{"formula": "Sc2ZrFeCu2Al3", "sg": "Amm2", "xc": "DFT (r2SCAN)", "bulk modulus B0 [GPa]": 107}
{"formula": "Ti5SiSb2", "sg": "I4/mcm", "xc": "DFT (r2SCAN)", "bulk modulus B0 [GPa]": 131}